Q: What does DFT (r2SCAN) give for YRhCu2 (space group I4/mmm, #139)?
A: The interband part of Im ε(ω) at a photon energy of 0.5 eV is 19, the interband part of Im ε(ω) at a photon energy of 0.75 eV is 20, the interband part of Im ε(ω) at a photon energy of 1 eV is 18, the interband part of Im ε(ω) at a photon energy of 1.25 eV is 18, the interband part of Im ε(ω) at a photon energy of 1.5 eV is 19 and the interband part of Im ε(ω) at a photon energy of 2 eV is 26.

Q: What does DFT (r2SCAN) give for La2MgPd3Sn4 (space group P-4m2, #115)?
A: The interband part of Im ε(ω) at a photon energy of 3 eV is 11 and the interband part of Im ε(ω) at a photon energy of 5 eV is 8.1.

Q: What does DFT (r2SCAN) give for NaPd4P2 (space group Cmmm, #65)?
A: The interband part of Im ε(ω) at a photon energy of 0.5 eV is 47, the interband part of Im ε(ω) at a photon energy of 0.75 eV is 38, the interband part of Im ε(ω) at a photon energy of 1 eV is 42, the interband part of Im ε(ω) at a photon energy of 1.25 eV is 32, the interband part of Im ε(ω) at a photon energy of 1.5 eV is 23 and the interband part of Im ε(ω) at a photon energy of 2 eV is 15.

Task: estimate the DFT (r2SCAN) result for ordered Ni3Ge0.25Si0.75 (space group P4/mmm, #123).
Answer: interband part of Im ε(ω) at a photon energy of 3 eV 9.4 and interband part of Im ε(ω) at a photon energy of 5 eV 7.6

Task: estimate the DFT (r2SCAN) result for BaNiCuP2 (space group I-4m2, #119).
Answer: interband part of Im ε(ω) at a photon energy of 0.5 eV 48, interband part of Im ε(ω) at a photon energy of 0.75 eV 26, interband part of Im ε(ω) at a photon energy of 1 eV 14, interband part of Im ε(ω) at a photon energy of 1.25 eV 7.8, interband part of Im ε(ω) at a photon energy of 1.5 eV 5.7 and interband part of Im ε(ω) at a photon energy of 2 eV 4.9

Task: estimate the DFT (r2SCAN) result for CaLa2Y2 (space group R-3m, #166).
Answer: interband part of Im ε(ω) at a photon energy of 0.5 eV 42, interband part of Im ε(ω) at a photon energy of 0.75 eV 30, interband part of Im ε(ω) at a photon energy of 1 eV 29, interband part of Im ε(ω) at a photon energy of 1.25 eV 28, interband part of Im ε(ω) at a photon energy of 1.5 eV 27 and interband part of Im ε(ω) at a photon energy of 2 eV 20

Q: What does DFT (r2SCAN) give for Zr2Au2Ga3 (space group Cmcm, #63)?
A: The interband part of Im ε(ω) at a photon energy of 0.5 eV is 50, the interband part of Im ε(ω) at a photon energy of 0.75 eV is 36, the interband part of Im ε(ω) at a photon energy of 1 eV is 35, the interband part of Im ε(ω) at a photon energy of 1.25 eV is 39, the interband part of Im ε(ω) at a photon energy of 1.5 eV is 35 and the interband part of Im ε(ω) at a photon energy of 2 eV is 28.

Task: estimate the DFT (r2SCAN) result for Zr4SnSbN2 (space group P-6m2, #187).
Answer: interband part of Im ε(ω) at a photon energy of 0.5 eV 43, interband part of Im ε(ω) at a photon energy of 0.75 eV 45, interband part of Im ε(ω) at a photon energy of 1 eV 34, interband part of Im ε(ω) at a photon energy of 1.25 eV 30, interband part of Im ε(ω) at a photon energy of 1.5 eV 22 and interband part of Im ε(ω) at a photon energy of 2 eV 20

Q: What does DFT (r2SCAN) give for BaAu6Zn12 (space group R-3m, #166)?
A: The interband part of Im ε(ω) at a photon energy of 3 eV is 11 and the interband part of Im ε(ω) at a photon energy of 5 eV is 3.9.

Q: What does r2SCAN+rVV10 give for Sr2CuAsP (space group Pmmn, #59)?
A: The interband part of Im ε(ω) at a photon energy of 0.5 eV is 9.5, the interband part of Im ε(ω) at a photon energy of 0.75 eV is 8.2, the interband part of Im ε(ω) at a photon energy of 1 eV is 5.9, the interband part of Im ε(ω) at a photon energy of 1.25 eV is 2.1, the interband part of Im ε(ω) at a photon energy of 1.5 eV is 5.3 and the interband part of Im ε(ω) at a photon energy of 2 eV is 2.8.

Task: estimate the DFT (r2SCAN) result for La2GaSi3 (space group Pmm2, #25).
Answer: interband part of Im ε(ω) at a photon energy of 0.5 eV 61, interband part of Im ε(ω) at a photon energy of 0.75 eV 41, interband part of Im ε(ω) at a photon energy of 1 eV 36, interband part of Im ε(ω) at a photon energy of 1.25 eV 35, interband part of Im ε(ω) at a photon energy of 1.5 eV 25 and interband part of Im ε(ω) at a photon energy of 2 eV 13

Q: What does DFT (r2SCAN) give for LaMgPt2Ga (space group I-4m2, #119)?
A: The interband part of Im ε(ω) at a photon energy of 0.5 eV is 99, the interband part of Im ε(ω) at a photon energy of 0.75 eV is 66, the interband part of Im ε(ω) at a photon energy of 1 eV is 39, the interband part of Im ε(ω) at a photon energy of 1.25 eV is 26, the interband part of Im ε(ω) at a photon energy of 1.5 eV is 13 and the interband part of Im ε(ω) at a photon energy of 2 eV is 10.

Q: What does DFT (r2SCAN) give for TlCu2Se2 (space group I4/mmm, #139)?
A: The interband part of Im ε(ω) at a photon energy of 0.5 eV is 32, the interband part of Im ε(ω) at a photon energy of 0.75 eV is 10, the interband part of Im ε(ω) at a photon energy of 1 eV is 2.6, the interband part of Im ε(ω) at a photon energy of 1.25 eV is 0.78, the interband part of Im ε(ω) at a photon energy of 1.5 eV is 0.40 and the interband part of Im ε(ω) at a photon energy of 2 eV is 3.8.

Task: estimate the DFT (r2SCAN) result for Sc6MnSb2 (space group P-62m, #189).
Answer: interband part of Im ε(ω) at a photon energy of 0.5 eV 24, interband part of Im ε(ω) at a photon energy of 0.75 eV 25, interband part of Im ε(ω) at a photon energy of 1 eV 33, interband part of Im ε(ω) at a photon energy of 1.25 eV 32, interband part of Im ε(ω) at a photon energy of 1.5 eV 20 and interband part of Im ε(ω) at a photon energy of 2 eV 14

Task: estimate the DFT (r2SCAN) result for Dy2MgSi2 (space group P4/mbm, #127).
Answer: interband part of Im ε(ω) at a photon energy of 0.5 eV 20, interband part of Im ε(ω) at a photon energy of 0.75 eV 20, interband part of Im ε(ω) at a photon energy of 1 eV 16, interband part of Im ε(ω) at a photon energy of 1.25 eV 15, interband part of Im ε(ω) at a photon energy of 1.5 eV 16 and interband part of Im ε(ω) at a photon energy of 2 eV 17

Q: What does DFT (r2SCAN) give for LaAu5Al2 (space group Immm, #71)?
A: The interband part of Im ε(ω) at a photon energy of 0.5 eV is 81, the interband part of Im ε(ω) at a photon energy of 0.75 eV is 65, the interband part of Im ε(ω) at a photon energy of 1 eV is 50, the interband part of Im ε(ω) at a photon energy of 1.25 eV is 35, the interband part of Im ε(ω) at a photon energy of 1.5 eV is 25 and the interband part of Im ε(ω) at a photon energy of 2 eV is 14.

Task: estimate the DFT (r2SCAN) result for YPt5 (space group Cmmm, #65).
Answer: interband part of Im ε(ω) at a photon energy of 3 eV 15 and interband part of Im ε(ω) at a photon energy of 5 eV 8.7

Task: estimate the DFT (r2SCAN) result for SrCaPd2Zn (space group Imm2, #44).
Answer: interband part of Im ε(ω) at a photon energy of 3 eV 6.2 and interband part of Im ε(ω) at a photon energy of 5 eV 4.1

Task: estimate the DFT (r2SCAN) result for SrMg6Ga4 (space group P-6m2, #187).
Answer: interband part of Im ε(ω) at a photon energy of 0.5 eV 89, interband part of Im ε(ω) at a photon energy of 0.75 eV 66, interband part of Im ε(ω) at a photon energy of 1 eV 49, interband part of Im ε(ω) at a photon energy of 1.25 eV 33, interband part of Im ε(ω) at a photon energy of 1.5 eV 26 and interband part of Im ε(ω) at a photon energy of 2 eV 35

Q: What does DFT (r2SCAN) give for Sc2ZrRh (space group Imm2, #44)?
A: The interband part of Im ε(ω) at a photon energy of 3 eV is 12 and the interband part of Im ε(ω) at a photon energy of 5 eV is 9.0.

Task: estimate the r2SCAN+rVV10 result for Y2ScZrSb4 (space group P2/m, #10).
Answer: interband part of Im ε(ω) at a photon energy of 0.5 eV 7.7, interband part of Im ε(ω) at a photon energy of 0.75 eV 8.8, interband part of Im ε(ω) at a photon energy of 1 eV 9.5, interband part of Im ε(ω) at a photon energy of 1.25 eV 9.8, interband part of Im ε(ω) at a photon energy of 1.5 eV 11 and interband part of Im ε(ω) at a photon energy of 2 eV 14

Task: estimate the DFT (r2SCAN) result for YScCuAg (space group P4mm).
Answer: interband part of Im ε(ω) at a photon energy of 0.5 eV 95, interband part of Im ε(ω) at a photon energy of 0.75 eV 60, interband part of Im ε(ω) at a photon energy of 1 eV 23, interband part of Im ε(ω) at a photon energy of 1.25 eV 11, interband part of Im ε(ω) at a photon energy of 1.5 eV 8.4 and interband part of Im ε(ω) at a photon energy of 2 eV 8.5

Q: What does DFT (r2SCAN) give for Ta2MoZn (space group P4/mmm, #123)?
A: The interband part of Im ε(ω) at a photon energy of 3 eV is 23 and the interband part of Im ε(ω) at a photon energy of 5 eV is 13.

Q: What does DFT (r2SCAN) give for LaCoNi2 (space group R3m, #160)?
A: The interband part of Im ε(ω) at a photon energy of 0.5 eV is 66, the interband part of Im ε(ω) at a photon energy of 0.75 eV is 60, the interband part of Im ε(ω) at a photon energy of 1 eV is 43, the interband part of Im ε(ω) at a photon energy of 1.25 eV is 26, the interband part of Im ε(ω) at a photon energy of 1.5 eV is 25 and the interband part of Im ε(ω) at a photon energy of 2 eV is 19.